Calculated properties

- LaCu2Ga3 (space group P6/mmm): r2SCAN meta-GGA resistivity times mean free path, ρλ (along c) 16.26 10⁻¹⁶ Ω m²
- TiPdSi (space group No. 186): r2SCAN meta-GGA resistivity times mean free path, ρλ (along c) 38.33 10⁻¹⁶ Ω m²
- Cu₂Ga₂Ge (space group No. 164), with the lattice vectors of Rh₂Ga₂Ge: r2SCAN meta-GGA resistivity times mean free path, ρλ (along c) 9.264 10⁻¹⁶ Ω m²
- AlLa₃Y₂ (space group No. 123): DFT (PBEsol) resistivity times mean free path, ρλ (along c) 23.73 10⁻¹⁶ Ω m²
- YCuNiP₂ (space group No. 119), with the lattice vectors of CaCuNiP₂: r2SCAN meta-GGA resistivity times mean free path, ρλ (along c) 9.953 10⁻¹⁶ Ω m²
- Au₂Al₃ (space group No. 164), with the lattice vectors of Pt₂Al₃: r2SCAN meta-GGA resistivity times mean free path, ρλ (along c) 17.34 10⁻¹⁶ Ω m²
- TiRh₂Al (space group No. 123): r2SCAN meta-GGA (remark: doubtful) resistivity times mean free path, ρλ (along c) 33.12 10⁻¹⁶ Ω m²